Computed values

Within HSE, non-crystalline silicon strontium titanium oxynitride (Sr/(Si+Sr+Ti) = 0.29, Ti/(Si+Sr+Ti) = 0.07, N/(N+O) = 0.3) (remark: a learned potential made the glass) is found to have a calculated band gap including tail states of 3.486 eV.
the 4H-SiC/amorphous CaZrO3 interface was studied in r²SCAN (remark: a learned potential made the glass), where its dielectric layer mass density equals 4.048 g/cm³ and its electronic contribution to the insulator's dielectric constant equals 3.629.
a Nd(0001)/VIr3(111) stack was studied in r²SCAN+rVV10, where its work of separation W_sep equals 3.88 J/m^2, its shortest nearest-neighbor distance across the interface equals 2.77 Å and its contact potential difference (CPD) equals -2.19 eV.
fluorite-type GdH2 was studied in r²SCAN, where its rigidity modulus equals 51.1 GPa, its E equals 126 GPa, its Poisson's ratio equals 0.24, its crystal density equals 7.15 g/cm³, its B equals 80.2 GPa and its universal elastic anisotropy index equals 0.58. Measurements on it find a density of 7.08 g/cm³.